Simulation summary

Fe2Rh5Ni (I4/mmm)
functional: PBEsol
cell volume (Z = 2): 203.2 Å³